Ca2VO3 (Immm) by r2SCAN+U -> rate of change of the band gap with pressure -12.1 meV/GPa, calculated volume deformation potential of the band gap a<sub>V</sub> 1.62 eV, calculated volume deformation potential of the minimum direct band gap 1.53 eV, fractional change in magnetic moment per fractional change in volume 0.21, inverse volume compressibility 134 GPa
ordered Sn<sub>0.5</sub>Ge<sub>0.25</sub>Si<sub>0.25</sub> (I-42d) by DFT (r2SCAN) -> rate of change of the band gap with pressure 138 meV/GPa, calculated volume deformation potential of the band gap a<sub>V</sub> -8.17 eV, calculated volume deformation potential of the minimum direct band gap -8.17 eV, inverse volume compressibility 59.3 GPa
CaB<sub>2</sub>S<sub>4</sub> (P2<sub>1</sub>/c) by DFT (r2SCAN) -> rate of change of the band gap with pressure -23.5 meV/GPa, calculated volume deformation potential of the band gap a<sub>V</sub> 1.17 eV, calculated volume deformation potential of the minimum direct band gap 1.17 eV, inverse volume compressibility 49.9 GPa
C22H16N2O (P1) by r2SCAN+rVV10 -> rate of change of the band gap with pressure -90.5 meV/GPa, calculated volume deformation potential of the band gap a<sub>V</sub> 1.11 eV, calculated volume deformation potential of the minimum direct band gap 1.10 eV, inverse volume compressibility 12.2 GPa
AlAsO4 (I41md) by DFT (r2SCAN) -> rate of change of the band gap with pressure 32.6 meV/GPa, calculated volume deformation potential of the band gap a<sub>V</sub> -7.43 eV, calculated volume deformation potential of the minimum direct band gap -7.43 eV, inverse volume compressibility 228 GPa [expt.: AlAsO4 (trigonal, P3121): bulk modulus 36 GPa]
WO<sub>3</sub> (Cmcm) by DFT (r2SCAN) -> rate of change of the band gap with pressure -24.2 meV/GPa, calculated volume deformation potential of the band gap a<sub>V</sub> 3.70 eV, calculated volume deformation potential of the minimum direct band gap 4.23 eV, inverse volume compressibility 153 GPa [expt.: WO3 (P21/c): bulk modulus 27 GPa]
La<sub>5</sub>W<sub>2</sub>O<sub>12</sub> (C2/m) by r2SCAN+U -> rate of change of the band gap with pressure -2.0 meV/GPa, calculated volume deformation potential of the band gap a<sub>V</sub> 0.31 eV, calculated volume deformation potential of the minimum direct band gap 0.31 eV, fractional change in magnetic moment per fractional change in volume 0.09, inverse volume compressibility 150 GPa
BaSrInWO6 (C2/c) by r2SCAN+U -> rate of change of the band gap with pressure -8.7 meV/GPa, calculated volume deformation potential of the band gap a<sub>V</sub> 1.38 eV, calculated volume deformation potential of the minimum direct band gap 1.36 eV, fractional change in magnetic moment per fractional change in volume 0.27, inverse volume compressibility 158 GPa
Cs3ZnH5 (I4/mcm) by DFT (r2SCAN) -> rate of change of the band gap with pressure -152 meV/GPa, calculated volume deformation potential of the band gap a<sub>V</sub> 2.06 eV, calculated volume deformation potential of the minimum direct band gap 2.06 eV, inverse volume compressibility 13.5 GPa
InF<sub>3</sub> (Pnma) by DFT (r2SCAN) -> rate of change of the band gap with pressure 52.7 meV/GPa, calculated volume deformation potential of the band gap a<sub>V</sub> -0.92 eV, calculated volume deformation potential of the minimum direct band gap -1.21 eV, inverse volume compressibility 17.4 GPa
CuCoGaO4 (Imma) by r2SCAN+U -> rate of change of the band gap with pressure -4.9 meV/GPa, calculated volume deformation potential of the band gap a<sub>V</sub> 0.93 eV, calculated volume deformation potential of the minimum direct band gap 0.55 eV, fractional change in magnetic moment per fractional change in volume 0.24, inverse volume compressibility 191 GPa
BaCaLaBiO6 (P-1) by DFT (r2SCAN) -> rate of change of the band gap with pressure 42.8 meV/GPa, calculated volume deformation potential of the band gap a<sub>V</sub> -4.90 eV, calculated volume deformation potential of the minimum direct band gap -5.64 eV, inverse volume compressibility 114 GPa
BaCaAuSb (F-43m) by r2SCAN+rVV10 -> rate of change of the band gap with pressure -25.4 meV/GPa, calculated volume deformation potential of the band gap a<sub>V</sub> 1.08 eV, calculated volume deformation potential of the minimum direct band gap 1.32 eV, inverse volume compressibility 42.5 GPa
CrPSeS<sub>3</sub> (C2/m) by r2SCAN+rVV10 -> rate of change of the band gap with pressure -32.1 meV/GPa, calculated volume deformation potential of the band gap a<sub>V</sub> 0.84 eV, calculated volume deformation potential of the minimum direct band gap 0.84 eV, fractional change in magnetic moment per fractional change in volume 0.17, inverse volume compressibility 26.2 GPa
SrLa<sub>3</sub>NiCoO<sub>8</sub> (Pm) by r2SCAN+U -> rate of change of the band gap with pressure -2.6 meV/GPa, calculated volume deformation potential of the band gap a<sub>V</sub> 0.39 eV, calculated volume deformation potential of the minimum direct band gap 0.39 eV, fractional change in magnetic moment per fractional change in volume 0.24, inverse volume compressibility 152 GPa
cubic K<sub>2</sub>TeCl<sub>6</sub> by r2SCAN+rVV10 -> rate of change of the band gap with pressure -106 meV/GPa, calculated volume deformation potential of the band gap a<sub>V</sub> 2.02 eV, calculated volume deformation potential of the minimum direct band gap 1.08 eV, inverse volume compressibility 19.0 GPa
MnAl<sub>2</sub>Br<sub>2</sub>Cl<sub>6</sub> (C2/m) by r2SCAN+U+rVV10 -> rate of change of the band gap with pressure -108 meV/GPa, calculated volume deformation potential of the band gap a<sub>V</sub> 1.02 eV, calculated volume deformation potential of the minimum direct band gap 0.88 eV, fractional change in magnetic moment per fractional change in volume 0.01, inverse volume compressibility 9.4 GPa
Sr2Pt3O8 (C2/m) by DFT (r2SCAN) -> rate of change of the band gap with pressure 9.1 meV/GPa, calculated volume deformation potential of the band gap a<sub>V</sub> -1.11 eV, calculated volume deformation potential of the minimum direct band gap -1.25 eV, inverse volume compressibility 122 GPa
Hf<sub>2</sub>PdPtSn<sub>2</sub> (Pm) by DFT (r2SCAN) -> rate of change of the band gap with pressure 6.4 meV/GPa, calculated volume deformation potential of the band gap a<sub>V</sub> -0.91 eV, calculated volume deformation potential of the minimum direct band gap -1.08 eV, inverse volume compressibility 144 GPa
SrGe<sub>7</sub>P<sub>12</sub> (R-3) by DFT (r2SCAN) -> rate of change of the band gap with pressure 10.8 meV/GPa, calculated volume deformation potential of the band gap a<sub>V</sub> -0.53 eV, calculated volume deformation potential of the minimum direct band gap -0.41 eV, inverse volume compressibility 49.0 GPa
NiSO<sub>4</sub> (Pmn2<sub>1</sub>) by r2SCAN+U -> rate of change of the band gap with pressure 27.1 meV/GPa, calculated volume deformation potential of the band gap a<sub>V</sub> -2.57 eV, calculated volume deformation potential of the minimum direct band gap -3.06 eV, fractional change in magnetic moment per fractional change in volume 0.02, inverse volume compressibility 94.9 GPa
CuAl<sub>2</sub>Si<sub>2</sub>O<sub>7</sub>F<sub>2</sub> (Pnma) by DFT (r2SCAN) -> rate of change of the band gap with pressure 6.8 meV/GPa, calculated volume deformation potential of the band gap a<sub>V</sub> -0.93 eV, calculated volume deformation potential of the minimum direct band gap -0.98 eV, fractional change in magnetic moment per fractional change in volume 0.00, inverse volume compressibility 137 GPa
C<sub>5</sub>H<sub>14</sub>AsF<sub>3</sub>O<sub>2</sub>P<sub>2</sub> (P-1) by r2SCAN+rVV10 -> rate of change of the band gap with pressure -25.8 meV/GPa, calculated volume deformation potential of the band gap a<sub>V</sub> 0.39 eV, calculated volume deformation potential of the minimum direct band gap 0.54 eV, inverse volume compressibility 15.2 GPa
AlAsS<sub>4</sub> (I222) by r2SCAN+rVV10 -> rate of change of the band gap with pressure -191 meV/GPa, calculated volume deformation potential of the band gap a<sub>V</sub> 2.16 eV, calculated volume deformation potential of the minimum direct band gap 0.47 eV, inverse volume compressibility 11.3 GPa